Lu4C3 in No. 220, temperature: 300 | r2SCAN+rVV10 | phonon thermal conductivity κ_ph in the direction where it is highest, from the Boltzmann equation with r2SCAN at 300 K: 6.31 W m⁻¹ K⁻¹ | isotropic average of the lattice thermal conductivity tensor at 300 K without isotopic disorder (phonon Boltzmann equation, r2SCAN meta-GGA): 6.36 W m⁻¹ K⁻¹ | four-phonon contribution to the total scattering rate of heat-carrying phonons at 300 K (BTE, r2SCAN): 17.4 % | mean free path above which phonons carry half of the heat at 300 K (Boltzmann transport, r²SCAN): 13.3 nm | r2SCAN-BTE κ_l ∥ a at 300 K: 6.31 W m⁻¹ K⁻¹ | κ_ph(300 K) parallel to b from the Peierls–Boltzmann equation at the r²SCAN level: 6.31 W m⁻¹ K⁻¹
cubic spinel CuIn5S8, temperature: 300 | r2SCAN+rVV10 | phonon thermal conductivity κ_ph in the direction where it is highest, from the Boltzmann equation with r2SCAN at 300 K: 4.26 W m⁻¹ K⁻¹ | isotropic average of the lattice thermal conductivity tensor at 300 K without isotopic disorder (phonon Boltzmann equation, r2SCAN meta-GGA): 4.27 W m⁻¹ K⁻¹ | four-phonon contribution to the total scattering rate of heat-carrying phonons at 300 K (BTE, r2SCAN): 10.2 % | mean free path above which phonons carry half of the heat at 300 K (Boltzmann transport, r²SCAN): 89.1 nm | r2SCAN-BTE κ_l ∥ a at 300 K: 4.26 W m⁻¹ K⁻¹ | κ_ph(300 K) parallel to b from the Peierls–Boltzmann equation at the r²SCAN level: 4.26 W m⁻¹ K⁻¹
Sc2SnTe4 in No. 12 | r2SCAN | phonon thermal conductivity κ_ph in the direction where it is highest, from the Boltzmann equation with r2SCAN at 300 K: 1.40 W m⁻¹ K⁻¹ | r2SCAN lattice thermal conductivity for 50 nm grains normalized to the bulk value at 300 K: 71.2 %
SrMg2Sb2 in No. 164 | r2SCAN | phonon thermal conductivity κ_ph in the direction where it is highest, from the Boltzmann equation with r2SCAN at 300 K: 7.80 W m⁻¹ K⁻¹
HfSnO4 in No. 13, temperature: 300 | r2SCAN | phonon thermal conductivity κ_ph in the direction where it is highest, from the Boltzmann equation with r2SCAN at 300 K: 18.52 W m⁻¹ K⁻¹ | isotropic average of the lattice thermal conductivity tensor at 300 K without isotopic disorder (phonon Boltzmann equation, r2SCAN meta-GGA): 16.00 W m⁻¹ K⁻¹ | four-phonon contribution to the total scattering rate of heat-carrying phonons at 300 K (BTE, r2SCAN): 2.6 % | mean free path above which phonons carry half of the heat at 300 K (Boltzmann transport, r²SCAN): 74.1 nm | r2SCAN-BTE κ_l ∥ a at 300 K: 16.80 W m⁻¹ K⁻¹ | κ_ph(300 K) parallel to b from the Peierls–Boltzmann equation at the r²SCAN level: 12.35 W m⁻¹ K⁻¹
KNaAl2Sb8 in Pmn21, temperature: 300 | r2SCAN+rVV10 | phonon thermal conductivity κ_ph in the direction where it is highest, from the Boltzmann equation with r2SCAN at 300 K: 1.71 W m⁻¹ K⁻¹ | isotropic average of the lattice thermal conductivity tensor at 300 K without isotopic disorder (phonon Boltzmann equation, r2SCAN meta-GGA): 0.88 W m⁻¹ K⁻¹ | four-phonon contribution to the total scattering rate of heat-carrying phonons at 300 K (BTE, r2SCAN): 19.9 % | mean free path above which phonons carry half of the heat at 300 K (Boltzmann transport, r²SCAN): 10.0 nm | r2SCAN-BTE κ_l ∥ a at 300 K: 1.71 W m⁻¹ K⁻¹ | κ_ph(300 K) parallel to b from the Peierls–Boltzmann equation at the r²SCAN level: 0.44 W m⁻¹ K⁻¹
GaAl(BO3)2 in No. 148, temperature: 300, grain: 20 | r2SCAN | phonon thermal conductivity κ_ph in the direction where it is highest, from the Boltzmann equation with r2SCAN at 300 K: 21.38 W m⁻¹ K⁻¹ | isotropic average of the lattice thermal conductivity tensor at 300 K without isotopic disorder (phonon Boltzmann equation, r2SCAN meta-GGA): 21.18 W m⁻¹ K⁻¹ | four-phonon contribution to the total scattering rate of heat-carrying phonons at 300 K (BTE, r2SCAN): 2.8 % | mean free path above which phonons carry half of the heat at 300 K (Boltzmann transport, r²SCAN): 53.8 nm | r2SCAN-BTE κ_l ∥ a at 300 K: 21.38 W m⁻¹ K⁻¹ | κ_ph(300 K) parallel to b from the Peierls–Boltzmann equation at the r²SCAN level: 21.38 W m⁻¹ K⁻¹
CuAu-ordered InAlAs2 in P-4m2 | r2SCAN | phonon thermal conductivity κ_ph in the direction where it is highest, from the Boltzmann equation with r2SCAN at 300 K: 27.92 W m⁻¹ K⁻¹